DFT results

[DFT-r2SCAN] BaErCuS3 in Cmcm, No. 63, absolute temperature 600 K: median mean free path of heat-carrying phonons = 9.6 nm, v_median of heat-carrying phonons = 1.9 km/s, median relaxation time of heat-carrying phonons = 5.3 ps
[TPSS] FeIr5 in Cmmm, +2.4% uniaxial strain along [100], other dimensions held: average DOS within approximately ±0.4 eV of the Fermi level = 1.058 states/eV per atom, largest single-site spin moment (m_max) = 2.758 μ_B
[HSE06 + SOC] chalcopyrite ZnGeAs2: thermoelectric power of the undoped crystal parallel to the a axis at 600 K = -555 μV K⁻¹, thermoelectric power of the undoped crystal parallel to the a axis at 900 K = -352 μV K⁻¹, Seebeck coefficient along c at zero doping and T = 600 K = -543 μV K⁻¹, Seebeck coefficient along c at zero doping and T = 900 K = -342 μV K⁻¹
[DFT-PBEsol] ordered ScTe0.5Se0.5 in P-6m2, No. 187, +4.5% strain along the [0001] axis, no transverse cell relaxation: ρph(300 K) in the ab plane = 58.62 μΩ·cm, phonon-limited resistivity along the c axis at 300 K = 48.99 μΩ·cm, electron-phonon coupling parameter = 0.390, electron MFP at 300 K = 3.658 nm